First-principles data

formula	symmetry	system	functional	remark	result
Mg-Rh-Zn compound MgRhZn	Imma, orthorhombic	-	HSE06 hybrid DFT	-	energy of formation -0.51 eV/atom
Sc-Ir-Zn compound Sc3Ir4Zn	P4/mmm, tetragonal	-	r2SCAN meta-GGA	-	plasma frequency 5.19 eV; rms Fermi velocity 7.84 ×10⁵ m/s; resistivity times mean free path 15.2 ×10⁻¹⁶ Ω m²; lowest plasma frequency 4.95 eV; highest plasma frequency 5.64 eV; resistivity times mean free path along best axis 12.5 ×10⁻¹⁶ Ω m²
Ca3Pt2As4	C2/m	-	r2SCAN meta-GGA	-	energy of formation -1.04 eV/atom
MgGeB2O6	R-3, rhombohedral	-	r2SCAN meta-GGA	-	electron mass (in the ab plane) 0.77 m_e; electron mass (along c) 5.0 m_e
ceria (CeO2)	-	uniaxially strained by -1.5% along [001]	SOGGA	-	energy relative to the unstrained cell 3.045 meV/atom; uniaxial stress, positive in tension -4.708 GPa
Mg3SSe2	Immm, orthorhombic	-	DFT (PBEsol)	-	energy of formation -1.33 eV/atom
δ′-Ti2N	I41/amd	-	r2SCAN meta-GGA	-	states at the Fermi level per eV per atom of its element (Ti 3d) 0.57; states at the Fermi level per eV per atom of its element (N 2p) 0.040
ordered Mg0.75Hg0.25Te	P-43m, cubic	-	HSE06 hybrid DFT	-	computed band gap 1.97 eV
magnesium hafnium sulfide (MgHf3S6)	C2/m, monoclinic	(131) face	r2SCAN+rVV10	-	work function 3.85 eV
Co3InSnS2	R-3m	Br on S's site	r2SCAN with HSE06 band edges	-	transition level above valence band (+1/0) 0.71 eV; transition level below conduction band (+1/0) 0.01 eV
Na-Bi compound Na3Bi	P-3c1, trigonal	(0001) face, t_film = 14.4 Å	vdW-DF2	doubtful: it includes the strain energy of another functional's geometry	surface energy 0.26 J/m2
RbClF	I4/mmm, tetragonal	-	DFT (PBEsol)	doubtful	hole mass (harmonic mean over directions) 3.456 m_e
thorium gallium phosphide (Th2GaP)	Cmcm, orthorhombic	-	r2SCAN meta-GGA	-	density 9.07 g/cm³; energy above competing phases 30 meV/atom; cohesive energy 5.67 eV/atom; states at Fermi level 0.46 per eV per atom
ordered VS1.25Te0.75	P3m1, trigonal	-	r2SCAN+D3(BJ)	-	lowest optical phonon at the zone centre (negative if imaginary) -63.43 cm⁻¹
strontium yttrium aluminum oxide (Sr6Y2Al4O15)	C2, monoclinic	-	r2SCAN meta-GGA	-	powder d 0.25 pm/V; largest d with pump and harmonic polarised alike 0.56 pm/V; Miller ratio 0.021 pm/V
Y-Ag-Zn-Ga compound YAgZnGa2	I-4m2, tetragonal	-	r2SCAN meta-GGA	-	mean Bader basin volume (Y) 16.9 Å³; mean Bader basin volume (Ag) 21.1 Å³; mean Bader basin volume (Zn) 16.5 Å³; mean Bader basin volume (Ga) 19.7 Å³
CsBaBi	F-43m	-	r2SCAN+rVV10	-	shear modulus 5 GPa; Young's modulus 14 GPa
silver magnesium gallium telluride (AgMgGaTe3)	Cm, monoclinic	-	r2SCAN+rVV10	-	highest phonon frequency 284 cm-1; highest longitudinal phonon frequency at gamma 284 cm-1; mean phonon frequency 131 cm-1; Debye temperature of the mean phonon frequency 250 K; widest phonon gap 11 cm-1; zero point energy 24.3 meV/atom
orthorhombic ZnSiN2	Pna2_1, orthorhombic	-	DFT (PBE)	-	energy of formation -0.76 eV/atom
LiPd2Sn	Fm-3m	on the lattice of ZrPd2Sn	BEEF-vdW	-	lowest optical phonon at the zone centre (negative if imaginary) 68.64 cm⁻¹
Bi5O10N	P2_1/c, monoclinic	O self-interstitial (O_i)	r2SCAN with HSE06 band edges	further charges may be stable	transition level above valence band (0/-2) 1.67 eV; transition level below conduction band (0/-2) 2.25 eV
ordered Ba0.5Ca0.5Ga	Cmcm, orthorhombic	-	r2SCAN meta-GGA	-	nearest neighbours (Ga–Ga) 2.50 Å; nearest neighbours (Ca–Ga) 3.14 Å; nearest neighbours (Ba–Ga) 3.53 Å
Y2CClF	P3m1, trigonal	-	r2SCAN+rVV10 shifted to the HSE06 gap	-	refractive index at 589 nm (across c) 3.34; refractive index at 589 nm (along c) 2.51
strontium gold silicide (SrAuSi)	P-6m2, hexagonal	Sn substituting for Si (Sn_Si), 1-in-8 replacement	MACE-MPA-0 (machine-learned potential)	-	substitution energy -0.11 eV